| formula | symmetry | functional | remark | result |
|---|---|---|---|---|
| IrPSe | Pmn21 | PET-OMat-S+D3(BJ) (machine-learned potential) | - | volume of the unit cell 101.2 Å³; number of atoms in the cell 6; volume per atom 16.87 Å³ |
| cesium cobalt oxide (CsCoO<sub>2</sub>) | P-1, #2 | r²SCAN+U | - | volume of the unit cell (Z = 4) 304.2 Å³ |
| TbZnB5O10 | P21/c | r2SCAN | - | volume of the unit cell 606.6 Å³; number of atoms in the cell 68 |
| La2NiCu3Ga4 | P-4m2 | r2SCAN | - | volume of the unit cell 181.0 Å³; number of formula units Z 1 |
| CdI2-type hafnium disulfide | - | PBE+D3(BJ) | - | volume of the unit cell 64.53 Å³; number of atoms in the cell 3 |
| hafnium zirconium nitride (HfZr<sub>3</sub>N<sub>4</sub>) | Pm-3m, #221 | PBEsol | - | volume of the unit cell 93.55 Å³; number of formula units Z 1 |
| Hf3Be4C5 | R-3m | PBEsol | - | volume of the unit cell (hexagonal axes, 36 atoms) 344.2 Å³ |
| ZrGe | P63/mmc | MACE-MPA-0 (machine-learned potential) | doubtful: it relaxed to a cell whose proportions differ from the given one's by over 8% | volume of the unit cell 81.94 Å³; number of formula units Z 2; volume per atom 20.48 Å³ |
| KSbSe2 | P2/c | PBE | - | volume of the unit cell (16 atoms) 554.3 Å³; volume per atom 34.64 Å³ |
| Pt<sub>2</sub>Au intermetallic | Fmmm, #69 | EAM (force field) | - | volume of the unit cell 189.3 Å³; number of formula units Z 4 |
| calcium aluminum sulfide (CaAl<sub>4</sub>S<sub>7</sub>) | Pmn2<sub>1</sub>, #31 | r2SCAN | - | volume of the unit cell (24 atoms) 574.3 Å³; volume per atom 23.93 Å³ |
| barium copper gold oxide (Ba<sub>2</sub>CuAuO<sub>4</sub>) | P4/mmm, #123 | HSE06 | - | volume of the unit cell 136.6 Å³; number of atoms in the cell 8 |
| AlSnTaO6 | P-31c | r2SCAN | - | volume of the unit cell 192.6 Å³; number of atoms in the cell 18; volume per atom 10.70 Å³ |
| BaSc8As2Se8 | P2/m | r2SCAN | - | volume of the unit cell 446.9 Å³; number of formula units Z 1 |
| HfSn3O8 | P-42m | PBEsol | - | volume of the unit cell (Z = 1) 135.5 Å³ |
| In<sub>2</sub>Sn<sub>7</sub> intermetallic | P-31m, #162 | SevenNet-0 (machine-learned potential) | - | volume of the unit cell 251.3 Å³; number of formula units Z 1 |
| calcium zinc cadmium oxide (CaZnCd<sub>2</sub>O<sub>4</sub>) | P-42m, #111 | PBE | - | volume of the unit cell 126.3 Å³; number of atoms in the cell 8; volume per atom 15.79 Å³ |
| BaCuO2 | Cmmm | MACE-MPA-0 (machine-learned potential) | - | volume of the unit cell (16 atoms) 256.5 Å³ |
| hexagonal tungsten disilicide | - | PBEsol | - | volume of the unit cell (9 atoms) 119.9 Å³; volume per atom 13.32 Å³ |
| cerium hafnium oxide (CeHf<sub>7</sub>O<sub>16</sub>) | P1, #1 | r2SCAN | - | volume of the unit cell (Z = 1) 285.8 Å³ |
| radium barium sulfide (RaBaS<sub>2</sub>) | R-3m, #166 | r2SCAN | - | volume of the unit cell (hexagonal axes, Z = 3) 416.6 Å³ |
| titanium zirconium molybdenum silicide (Ti<sub>2</sub>ZrMoSi<sub>4</sub>) | Pm, #6 | LDA | - | volume of the unit cell (8 atoms) 117.2 Å³ |
| tin iridium sulfide (SnIrS<sub>4</sub>) | Pnma, #62 | r²SCAN+rVV10 | - | volume of the unit cell (48 atoms) 932.6 Å³ |
| indium gallium phosphide (InGaP<sub>2</sub>) | P3m1, #156 | PET-OMat-S+D3(BJ) (machine-learned potential) | - | volume of the unit cell 91.41 Å³; number of formula units Z 1 |